First-principles data

When platinum silicide (PtSi) (space group Pm-3m) is calculated with DFT-PBEsol (remark: without LO-TO splitting), the maximum zone-center phonon frequency (no LO-TO splitting) is 116 1/cm.
When La5ZnIn4 (space group P4/mmm) is calculated with DFT-r2SCAN, the g(E_F) is 0.61 per eV per atom.